Calculated properties

According to rev-vdW-DF2, Pt3TeSe3S2 (space group Cm) has a unit cell volume of 379.6 Å³ and a number of atoms in the cell of 18. According to DFT-r2SCAN, PdInSb (space group Aem2) has a unit cell volume (24 atoms) of 523.7 Å³. At the PET-OMAD-S (machine-learned potential) level, V8W (space group I4/mmm) shows a unit cell volume of 238.7 Å³ and a number of atoms in the cell of 18. At the r2SCAN+rVV10 level, RbCl3 (space group P4/mmm) shows a unit cell volume of 136.8 Å³, a number of atoms in the cell of 4 and a volume per atom of 34.21 Å³. At the r2SCAN-L level, CrWPt6 (space group P-6m2) shows a unit cell volume of 123.3 Å³ and a number of atoms in the cell of 8. According to DFT-r2SCAN, LiMoBeB3 (space group Pmm2) has a unit cell volume of 53.94 Å³ and a number of formula units Z of 1. According to SevenNet-0 (machine-learned potential), Pb3Nb2O8 (space group R-3m) has a unit cell volume (hexagonal axes, 39 atoms) of 660.1 Å³ and a volume per atom of 16.93 Å³. According to DFT-r2SCAN, BaFe2GeSe6 (space group P42_12) has a unit cell volume (80 atoms) of 2391 Å³. At the DFT (LDA) level, GaMg2Ge (space group R3m) shows a unit cell volume (hexagonal axes) of 250.8 Å³ and a number of formula units Z of 3. According to DFT-HSE06, SnPb5Si2 (space group I-4) has a unit cell volume (Z = 2) of 550.3 Å³. According to HSEsol, ordered Hf0.5Ti0.5O2 (space group P2_12_12_1) has a unit cell volume of 277.9 Å³ and a number of atoms in the cell of 24. According to DFT-r2SCAN, Sr2Pd4As2SbP (space group P4mm) has a unit cell volume of 202.7 Å³, a number of atoms in the cell of 10 and a volume per atom of 20.27 Å³. According to DFT-r2SCAN, Pb2Re2O9 (space group I-4) has a unit cell volume of 2072 Å³ and a number of atoms in the cell of 104. At the PET-OMAD-S (machine-learned potential) level, CsTe (space group Pbam) shows a unit cell volume of 339.8 Å³ and a number of atoms in the cell of 8. According to PET-OMAD-S (machine-learned potential), SrAg5 (space group P6/mmm) has a unit cell volume (Z = 1) of 124.9 Å³. According to DFT-r2SCAN, BaCeCo2O6 (space group P4/mmm) has a unit cell volume (Z = 1) of 112.1 Å³.